Crystal & Space group & Method & Formation energy [eV/atom] & experimental value \\
\hline
rhombohedral C4HB3N3 & R-3m, No. 166 & r2SCAN+rVV10 & -0.77 & - \\
orthorhombic NaGe3P3 & Pmc21, No. 26 & r2SCAN+D4 & -0.21 & - \\
Zn2SiO4 & R-3 & vdW-DF2 & -2.23 & formation enthalpy = -1636.7 kJ/mol, or -2.4233 eV/atom (298 K) \\
Sc6Rh5Al & Immm & r2SCAN & -0.94 & - \\
hexagonal Ni2Cu2InBi & P-6m2, No. 187 & RPA@r2SCAN & 0.05 & - \\
sodalite-type Mg4P6N12S & - & r2SCAN & -1.02 & - \\
monoclinic Ba3In2 & C2/c, No. 15 & r2SCAN & -0.51 & - \\
monoclinic SnLa2TiO6 & P21/c, No. 14 & PBEsol & -2.88 & - \\
orthorhombic Rb2PtBr3Cl & Amm2, No. 38 & r2SCAN+rVV10 & -1.37 & - \\
tetragonal RuRh3 & I4/mmm, No. 139 & optPBE-vdW & 0.02 & - \\
hexagonal Ti4PN2S & P-6m2, No. 187 & r2SCAN & -1.66 & - \\
tetragonal BaIrIn6 & P4/mmm, No. 123 & r2SCAN & -0.41 & - \\
orthorhombic KVBr5Cl & Imm2, No. 44 & vdW-DF3-opt1 & -1.25 & - \\
hexagonal Mo2Co3Pt & P-6m2, No. 187 & PBEsol & 0.12 & - \\
Cs2ScInBr6 & R-3 & r2SCAN & -1.91 & - \\
orthorhombic KV2O4(IO3)3 & Ima2, No. 46 & r2SCAN+D4 & -1.30 & - \\